{"compound": "trigonal Ba3NiNb2O9 (barium nickel niobate)", "space_group": "P-3m1", "method": "HSE06", "calculated band-gap energy [eV]": 4.32}